First-principles data

With DFT-PBEsol, we obtain for ZnGa2STe2Se (P1) a unit cell volume (Z = 1) of 181.5 Å³ and a volume per atom of 25.92 Å³.
Calculations on tetragonal Cs₄RbCuO₂Te (P4/mmm, tetragonal) with MACE-MPA-0 (machine-learned potential) yield a conventional cell volume of 338.1 Å³, a number of atoms in the cell of 9 and a volume per atom of 37.57 Å³.
Calculations on KCuTe (P4/nmm) with r2SCAN+D3(BJ) yield a conventional cell volume (6 atoms) of 157.2 Å³.
With rev-vdW-DF2, we obtain for cubic Pd₃Si (Pm3̄m, cubic) a cell volume V of 57.11 Å³ and a number of formula units Z of 1.
Calculations on GaGeSb (P-3m1) with DFT (LDA) yield a cell volume V of 156.3 Å³ and a number of atoms in the cell of 6.
Calculations on hexagonal WMoP₂I₂ (P6̄m2, hexagonal) with rev-vdW-DF2 yield a cell volume V of 121.9 Å³ and a number of formula units Z of 1.
With DFT-r2SCAN, we obtain for tetragonal Sc₅Ag₄Si (P4/mmm, tetragonal) a conventional cell volume (Z = 1) of 195.4 Å³.
Calculations on In2NAs (Pmc21) with DFT-r2SCAN yield a cell volume V (8 atoms) of 169.7 Å³.
With MACE-MPA-0 (machine-learned potential), we obtain for monoclinic Ta₂TiO₆ (Cm, monoclinic) a volume of the unit cell (36 atoms) of 421.0 Å³.
Calculations on monoclinic CrV₂Cl₆ (Pc, monoclinic) with r2SCAN+U+rVV10 yield a unit cell volume of 388.6 Å³, a number of formula units Z of 2 and a volume per atom of 21.59 Å³.
Calculations on monoclinic TlSeS (P2₁/c, monoclinic) with DFT-PBEsol yield a cell volume V of 339.2 Å³ and a number of atoms in the cell of 12.
With DFT-PBEsol, we obtain for Si2SO3 (C2) a unit cell volume (Z = 2) of 199.5 Å³ and a volume per atom of 16.63 Å³.